DFT-r2SCAN predicts that B4 Cr3 W3 (space group Amm2, #38) has a formation energy of -0.35 eV/atom. MACE-MPA-0 (machine-learned potential) predicts that Pt5Ag (space group Cmmm) has a shear modulus (Hill average) of 56.33 GPa, a Young's modulus (Hill average) of 155.0 GPa, a Poisson's ratio (Hill average) of 0.376, a longitudinal speed of sound in a polycrystal of 3.866 km/s, a transverse speed of sound in a polycrystal of 1.725 km/s and an elastic Debye temperature of 230.7 K. r²SCAN+rVV10 gives Ga2 Sr1 Te4 (space group I422, #97) a hole mass (in the ab plane) of 0.96 m_e and a hole mass (along c) of 0.19 m_e. r²SCAN+rVV10 and r²SCAN predicts that Ba2 Sb2 Zn1 (space group Ibam, #72) has an electron Frohlich coupling of 1.08, an electron polaron binding of 19 meV, an electron polaron mass of 0.81 m_e, a hole Frohlich coupling of 0.923, a hole polaron binding of 16 meV and a hole polaron mass of 0.54 m_e. DFT-HSE06 predicts that fluorite-type CoSi2 (space group Fm-3m) has a Debye temperature of 543 K. As measured, it has a Debye temperature of 510 K. DFT-r2SCAN predicts that Ga1 S2 Te1 Y4 (space group P2/m, #10) has a unscreened plasma energy of free electrons of 3.37 eV, a least unscreened plasma energy over polarisations of 2.75 eV, a lowest plasmon of 16.45 eV, a sunlight absorbed by an opaque piece of 55 %, a daylight through a 10 nm film of 47 % and a width of hyperbolic range of 0.00 eV. DFT-r2SCAN predicts that In1 Ir1 Ti2 (space group P4/mmm, #123) (remark: metallic, and in good metals electrons carry most of the heat) has a bulk over shear modulus of 1.69, a longitudinal sound speed of 5.09 km/s, a transverse sound speed of 2.92 km/s, a mean sound speed of 3.25 km/s, a Debye temperature of 375 K and a minimum lattice thermal conductivity of 0.92 W/(m K). r²SCAN+rVV10 predicts that Mo1 Se1 Te1 (space group P6_3mc, #186) has a shear modulus of 32.9 GPa, a Young's modulus of 79.6 GPa, a Poisson ratio of 0.21, a density of 7.29 g/cm³, a hydrostatic bulk modulus of 37.7 GPa and a universal anisotropy index of 2.5.